| Compound | Symmetry | Case | Method | Elastic stiffness coefficient c11 [GPa] | Elastic stiffness coefficient c12 [GPa] | Elastic stiffness coefficient c13 [GPa] | Elastic stiffness coefficient c33 [GPa] | Elastic stiffness coefficient c44 [GPa] |
|---|---|---|---|---|---|---|---|---|
| La2GeBr2 | P-3m1 | on the lattice of La2SiBr2 | PET-OMAD-S+D3(BJ) (machine-learned potential) | 52.03 | 29.72 | 30.35 | 22.83 | 22.16 |